Calculated properties

PBEsol+Gutzwiller predicts that Hf$_{3}$TiN$_{4}$ (R-3m, no. 166) (bands: pbesol) has a mass enhancement in the Gutzwiller approximation of 1.03, an electronic specific heat coefficient per formula unit (Gutzwiller approximation) of 6.4 mJ/(mol K²) and an RMS local magnetic moment along one axis on the most magnetic site (Gutzwiller approximation) of 1.408 μ_B.